Computed values

When Ba4GaO8Ta (Cmmm) is calculated with hybrid DFT (HSE06), the unit cell volume (Z = 2) is 437.1 Å³. When vacancy-ordered double perovskite Cs2PbCl6 (Fm-3m) is calculated with RPBE, the unit cell volume is 1310 Å³, the number of formula units Z is 4 and the volume per atom is 36.38 Å³. When NiCu2Al (R-3m) is calculated with DFT-PBEsol, the unit cell volume (hexagonal axes, 12 atoms) is 143.4 Å³. When calcite-type aluminium orthoborate is calculated with hybrid DFT (HSE06), the unit cell volume (hexagonal axes, 30 atoms) is 236.7 Å³ and the volume per atom is 7.890 Å³.